{"compound": "CaBrCl", "space_group": "P3m1", "method": "r2SCAN+rVV10", "electrons per atom (filled shells, Br 4p)": 5.7, "band centre from the valence band top (filled shells, Br 4p) [eV]": -0.88, "electrons per atom (filled shells, Cl 3p)": 5.8, "band centre from the valence band top (filled shells, Cl 3p) [eV]": -1.75}
{"compound": "CrFe₂", "space_group": "I4/mmm", "method": "DFT-r2SCAN", "electrons per atom (filled shells, Cr 3d)": 5.2, "band centre from the Fermi level (filled shells, Cr 3d) [eV]": -2.43, "electrons per atom (filled shells, Fe 3d)": 6.7, "band centre from the Fermi level (filled shells, Fe 3d) [eV]": -3.05}
{"compound": "Ni₁₂SnB₅", "space_group": "Immm", "method": "DFT-r2SCAN", "electrons per atom (filled shells, Ni 3d)": 8.8, "band centre from the Fermi level (filled shells, Ni 3d) [eV]": -2.27, "electrons per atom (filled shells, Sn 5s)": 1.4, "band centre from the Fermi level (filled shells, Sn 5s) [eV]": -9.27, "electrons per atom (filled shells, Sn 5p)": 3.1, "band centre from the Fermi level (filled shells, Sn 5p) [eV]": -4.78}
{"compound": "Ti₄RhPd₃", "space_group": "P4/mmm", "method": "DFT-r2SCAN", "electrons per atom (filled shells, Ti 3d)": 2.8, "band centre from the Fermi level (filled shells, Ti 3d) [eV]": -1.95, "electrons per atom (filled shells, Rh 4d)": 8.3, "band centre from the Fermi level (filled shells, Rh 4d) [eV]": -3.35, "electrons per atom (filled shells, Pd 4d)": 9.2, "band centre from the Fermi level (filled shells, Pd 4d) [eV]": -3.86}
{"compound": "LiBaAgAs₂", "space_group": "I-4m2", "method": "DFT-r2SCAN", "electrons per atom (filled shells, As 4p)": 4.3, "band centre from the Fermi level (filled shells, As 4p) [eV]": -3.08}
{"compound": "RaUS3", "space_group": "Pnma", "method": "r2SCAN+rVV10", "electrons per atom (filled shells, U 6d)": 2.5, "electrons per atom (filled shells, U 5f)": 2.9, "band centre from the valence band top (filled shells, U 5f) [eV]": -0.92, "electrons per atom (filled shells, S 3p)": 4.7, "band centre from the valence band top (filled shells, S 3p) [eV]": -2.81}
{"compound": "Y9Al3N2", "space_group": "P-3m1", "method": "DFT-r2SCAN", "electrons per atom (filled shells, Y 4d)": 1.9, "band centre from the Fermi level (filled shells, Y 4d) [eV]": -1.94, "electrons per atom (filled shells, Al 3p)": 2.5, "band centre from the Fermi level (filled shells, Al 3p) [eV]": -1.74, "electrons per atom (filled shells, N 2p)": 4.1, "band centre from the Fermi level (filled shells, N 2p) [eV]": -4.20}
{"compound": "V4SiSe4S4", "space_group": "F-43m", "method": "DFT-r2SCAN", "electrons per atom (filled shells, V 3d)": 3.8, "band centre from the valence band top (filled shells, V 3d) [eV]": -1.91, "electrons per atom (filled shells, Si 3p)": 2.2, "electrons per atom (filled shells, Se 4p)": 4.6, "band centre from the valence band top (filled shells, Se 4p) [eV]": -3.36, "electrons per atom (filled shells, S 3p)": 4.5}
{"compound": "EuGe₂I₆", "space_group": "C2/m", "method": "r2SCAN+rVV10", "electrons per atom (filled shells, I 5p)": 5.2, "band centre from the valence band top (filled shells, I 5p) [eV]": -3.85}
{"compound": "RaTiSi₃O₉", "space_group": "P-6c2", "method": "DFT-r2SCAN", "electrons per atom (filled shells, Ti 3d)": 1.9, "band centre from the valence band top (filled shells, Ti 3d) [eV]": -3.44, "electrons per atom (filled shells, Si 3p)": 0.9, "band centre from the valence band top (filled shells, Si 3p) [eV]": -4.52, "electrons per atom (filled shells, O 2p)": 5.1, "band centre from the valence band top (filled shells, O 2p) [eV]": -2.73}
{"compound": "LaCuAuSn₂", "space_group": "P4/nmm", "method": "DFT-r2SCAN", "electrons per atom (filled shells, La 5d)": 2.2, "band centre from the Fermi level (filled shells, La 5d) [eV]": -2.39, "electrons per atom (filled shells, La 4f)": 0.2, "band centre from the Fermi level (filled shells, La 4f) [eV]": -1.60, "electrons per atom (filled shells, Cu 3d)": 9.7, "band centre from the Fermi level (filled shells, Cu 3d) [eV]": -3.55}
{"compound": "C20H12N6O2", "space_group": "P21/c", "method": "r2SCAN+rVV10", "electrons per atom (filled shells, C 2p)": 2.6, "band centre from the valence band top (filled shells, C 2p) [eV]": -4.89, "electrons per atom (filled shells, H 1s)": 0.7, "band centre from the valence band top (filled shells, H 1s) [eV]": -5.77, "electrons per atom (filled shells, O 2p)": 4.0, "band centre from the valence band top (filled shells, O 2p) [eV]": -6.01}
{"compound": "La2Ir2Sn", "space_group": "C2/c", "method": "DFT-r2SCAN", "electrons per atom (filled shells, Sn 5s)": 1.3, "band centre from the Fermi level (filled shells, Sn 5s) [eV]": -7.98, "electrons per atom (filled shells, Sn 5p)": 2.7, "band centre from the Fermi level (filled shells, Sn 5p) [eV]": -2.99}
{"compound": "Ba2PN3", "space_group": "Cmce", "method": "DFT-r2SCAN", "electrons per atom (filled shells, Ba 5p)": 5.9, "band centre from the valence band top (filled shells, Ba 5p) [eV]": -12.26, "electrons per atom (filled shells, P 3p)": 1.4, "band centre from the valence band top (filled shells, P 3p) [eV]": -5.67, "electrons per atom (filled shells, N 2p)": 4.5, "band centre from the valence band top (filled shells, N 2p) [eV]": -2.33}
{"compound": "La₂Pt₂Te", "space_group": "I4/mmm", "method": "r2SCAN+rVV10", "electrons per atom (filled shells, La 5d)": 2.2, "band centre from the Fermi level (filled shells, La 5d) [eV]": -3.13, "electrons per atom (filled shells, La 4f)": 0.2, "band centre from the Fermi level (filled shells, La 4f) [eV]": -2.83, "electrons per atom (filled shells, Pt 5d)": 8.8, "band centre from the Fermi level (filled shells, Pt 5d) [eV]": -3.42}
{"compound": "TlPbBiS₃", "space_group": "P2₁/m", "method": "r2SCAN+rVV10", "electrons per atom (filled shells, Tl 6s)": 1.9, "band centre from the valence band top (filled shells, Tl 6s) [eV]": -4.61, "electrons per atom (filled shells, Tl 6p)": 1.0, "electrons per atom (filled shells, Pb 6s)": 1.9, "band centre from the valence band top (filled shells, Pb 6s) [eV]": -7.22, "electrons per atom (filled shells, Pb 6p)": 1.6}
{"compound": "Nb₅Mo₄Pt", "space_group": "P4/mmm", "method": "DFT-r2SCAN", "electrons per atom (filled shells, Nb 4d)": 4.1, "band centre from the Fermi level (filled shells, Nb 4d) [eV]": -2.40, "electrons per atom (filled shells, Mo 4d)": 5.3, "band centre from the Fermi level (filled shells, Mo 4d) [eV]": -2.16, "electrons per atom (filled shells, Pt 5d)": 8.8, "band centre from the Fermi level (filled shells, Pt 5d) [eV]": -4.34}
{"compound": "Zr₃Pd₂Zn₄", "space_group": "Cccm", "method": "DFT-r2SCAN", "electrons per atom (filled shells, Zr 4d)": 3.4, "band centre from the Fermi level (filled shells, Zr 4d) [eV]": -2.08, "electrons per atom (filled shells, Pd 4d)": 9.3, "band centre from the Fermi level (filled shells, Pd 4d) [eV]": -3.48, "electrons per atom (filled shells, Zn 3d)": 9.9, "band centre from the Fermi level (filled shells, Zn 3d) [eV]": -7.52}
{"compound": "BaPd5Ga3", "space_group": "Cmcm", "method": "DFT-r2SCAN", "electrons per atom (filled shells, Ga 4p)": 2.1, "band centre from the Fermi level (filled shells, Ga 4p) [eV]": -3.04}
{"compound": "Zr₅Ge₂", "space_group": "C2/c", "method": "DFT-r2SCAN", "electrons per atom (filled shells, Zr 4d)": 3.1, "band centre from the Fermi level (filled shells, Zr 4d) [eV]": -1.56, "electrons per atom (filled shells, Ge 4s)": 1.3, "band centre from the Fermi level (filled shells, Ge 4s) [eV]": -8.96, "electrons per atom (filled shells, Ge 4p)": 3.1, "band centre from the Fermi level (filled shells, Ge 4p) [eV]": -2.87}
{"compound": "Sr₂Ir₂InSi", "space_group": "P4mm", "method": "DFT-r2SCAN", "electrons per atom (filled shells, Si 3p)": 3.1, "band centre from the Fermi level (filled shells, Si 3p) [eV]": -3.60}
{"compound": "Ni5O6", "space_group": "C2/m", "method": "r2SCAN+U", "electrons per atom (filled shells, Ni 3d)": 8.2, "band centre from the valence band top (filled shells, Ni 3d) [eV]": -3.30, "electrons per atom (filled shells, O 2p)": 5.1, "band centre from the valence band top (filled shells, O 2p) [eV]": -3.67}
{"compound": "LaBiS₃", "space_group": "P2₁/c", "method": "r2SCAN+rVV10", "electrons per atom (filled shells, La 5d)": 1.7, "electrons per atom (filled shells, La 4f)": 0.2, "band centre from the valence band top (filled shells, La 4f) [eV]": -1.57, "electrons per atom (filled shells, Bi 6s)": 1.9, "band centre from the valence band top (filled shells, Bi 6s) [eV]": -10.07, "electrons per atom (filled shells, Bi 6p)": 2.2}
{"compound": "ThHfN₂Te", "space_group": "P2₁/m", "method": "DFT-r2SCAN", "electrons per atom (filled shells, N 2p)": 4.0, "band centre from the valence band top (filled shells, N 2p) [eV]": -3.03, "electrons per atom (filled shells, Te 5s)": 1.7, "band centre from the valence band top (filled shells, Te 5s) [eV]": -10.45, "electrons per atom (filled shells, Te 5p)": 4.6, "band centre from the valence band top (filled shells, Te 5p) [eV]": -1.95}
{"compound": "VMoO2", "space_group": "Pc", "method": "r2SCAN+U", "electrons per atom (filled shells, V 3d)": 3.1, "band centre from the valence band top (filled shells, V 3d) [eV]": -2.49, "electrons per atom (filled shells, Mo 4d)": 4.7, "band centre from the valence band top (filled shells, Mo 4d) [eV]": -2.44, "electrons per atom (filled shells, O 2p)": 5.0, "band centre from the valence band top (filled shells, O 2p) [eV]": -4.78}
{"compound": "Nb₂Cr₃Al", "space_group": "R-3m", "method": "DFT-r2SCAN", "electrons per atom (filled shells, Nb 4d)": 4.2, "band centre from the Fermi level (filled shells, Nb 4d) [eV]": -1.98, "electrons per atom (filled shells, Cr 3d)": 5.2, "band centre from the Fermi level (filled shells, Cr 3d) [eV]": -1.80, "electrons per atom (filled shells, Al 3p)": 2.3, "band centre from the Fermi level (filled shells, Al 3p) [eV]": -3.02}
{"compound": "CaCrF₆", "space_group": "Fm-3m", "method": "r2SCAN+U", "electrons per atom (filled shells, Cr 3d)": 3.6, "band centre from the valence band top (filled shells, Cr 3d) [eV]": -3.36, "electrons per atom (filled shells, F 2p)": 5.6, "band centre from the valence band top (filled shells, F 2p) [eV]": -2.96}
{"compound": "Nb2V3Mn", "space_group": "R-3m", "method": "DFT-r2SCAN", "electrons per atom (filled shells, Nb 4d)": 4.3, "band centre from the Fermi level (filled shells, Nb 4d) [eV]": -1.94, "electrons per atom (filled shells, V 3d)": 3.9, "band centre from the Fermi level (filled shells, V 3d) [eV]": -1.66, "electrons per atom (filled shells, Mn 3d)": 5.9, "band centre from the Fermi level (filled shells, Mn 3d) [eV]": -1.89}
{"compound": "CsMnTe₂", "space_group": "C2/m", "method": "r2SCAN+rVV10", "electrons per atom (filled shells, Te 5p)": 4.8, "band centre from the valence band top (filled shells, Te 5p) [eV]": -2.36}
{"compound": "Ge₂Ta₂O₇", "space_group": "Cmc2₁", "method": "DFT-r2SCAN", "electrons per atom (filled shells, O 2p)": 4.9, "band centre from the valence band top (filled shells, O 2p) [eV]": -3.58}
{"compound": "TlGeBr2Cl", "space_group": "Cm", "method": "r2SCAN+rVV10", "electrons per atom (filled shells, Br 4p)": 5.3, "band centre from the valence band top (filled shells, Br 4p) [eV]": -3.54, "electrons per atom (filled shells, Cl 3p)": 5.4, "band centre from the valence band top (filled shells, Cl 3p) [eV]": -4.12}
{"compound": "Sr₂Ni₃CuGe₄", "space_group": "P-4m2", "method": "DFT-r2SCAN", "electrons per atom (filled shells, Ge 4p)": 3.3, "band centre from the Fermi level (filled shells, Ge 4p) [eV]": -2.94}